DFT results

Within r2SCAN+rVV10, C₄O₄Sr (I4/mcm) (remark: with a line 99% as strong at 209 cm⁻¹) is found to have a Raman shift of the strongest line from 120 to 400 cm⁻¹ of 153 cm^-1.